Computed values

r2SCAN gives CoWV₂ (space group P4/mmm, tetragonal) a calculated density of 10.73 g/cm³, a decomposition energy (negative if stable) of 78 meV per atom, a cohesive energy Ec of 5.57 eV atom⁻¹ and a D(EF) of 0.88 per eV per atom.